[r2SCAN meta-GGA] Cs2SrFeO6 (space group Fm-3m) (remark: not the ground state): cell volume V = 671.6 Å³, number of formula units Z = 4
[DFT-LDA] Ge (space group C2/m): cell volume V (16 atoms) = 364.0 Å³, volume per atom = 22.75 Å³
[r2SCAN meta-GGA] 3C-silicon carbide: cell volume V = 82.64 Å³, number of atoms in the cell = 8
[r2SCAN meta-GGA] ZrCo3Ge3 (space group Cmmm): cell volume V (112 atoms) = 1522 Å³
[MACE-MPA-0 (machine-learned potential)] rhombohedral Sc₂YAlO₆ (space group R3): cell volume V (hexagonal axes) = 354.4 Å³, number of formula units Z = 3
[r2SCAN meta-GGA] monoclinic K₃YAc₂O₆ (space group C2/m): cell volume V (24 atoms) = 449.3 Å³
[rVV10] trigonal HfSn₂S₆ (space group P3̄m1): cell volume V (9 atoms) = 210.0 Å³, volume per atom = 23.33 Å³
[N12] trigonal Ga₄P₂AsSb (space group P3m1): cell volume V = 180.0 Å³, number of atoms in the cell = 8
[HSE06 hybrid DFT] monoclinic Sn₂GeSe₂S (space group Cm): cell volume V = 625.1 Å³, number of atoms in the cell = 24
[HSE06 hybrid DFT] hexagonal sodium antimonide: cell volume V = 233.2 Å³, number of formula units Z = 2
[r2SCAN meta-GGA] ferroelectric orthorhombic hafnium oxide: cell volume V = 133.5 Å³, number of formula units Z = 4
[r2SCAN meta-GGA] tetragonal ZrTiAs (space group I4/mmm): cell volume V (12 atoms) = 212.3 Å³, volume per atom = 17.69 Å³